HSE06@PBE gives LaCN2Cl (P21/m, monoclinic) (-3.6% biaxial strain in (001), no Poisson relaxation) a calculated band gap of 4.97 eV.